crystal, symmetry, method, permittivity at 633 nm (ε1), permittivity at 633 nm (ε2)
MgIrAl, "P-62m, hexagonal", r2SCAN, -3.6, 23